Simulation summary

DFT (PBEsol) run on PbSi3O8 (Immm) finished: unit cell volume = 225.6 Å³, number of formula units Z = 2, volume per atom = 9.400 Å³
GFN1-xTB (tight binding) run on InGaAs2 (#156) finished: unit cell volume = 201.7 Å³, number of formula units Z = 2, volume per atom = 25.21 Å³
PET-OMAD-S (machine-learned potential) run on Nb4CN2 (#139) finished: unit cell volume (14 atoms) = 166.7 Å³
CHGNet 0.3.0 (machine-learned potential) run on TaVO4 (#65) finished: unit cell volume = 138.6 Å³, number of atoms in the cell = 12
DFT (PBEsol) run on Y2ScInN4 (#47) finished: unit cell volume = 105.4 Å³, number of formula units Z = 1, volume per atom = 13.18 Å³
MACE-MPA-0 (machine-learned potential) run on RuNi (#123) finished: unit cell volume = 24.92 Å³, number of formula units Z = 1
r2SCAN meta-GGA run on NiFe2WN4 (#121) finished: unit cell volume = 180.0 Å³, number of atoms in the cell = 16
OFR2 run on zirconium orthogermanate (#88) finished: unit cell volume = 250.4 Å³, number of formula units Z = 4, volume per atom = 10.43 Å³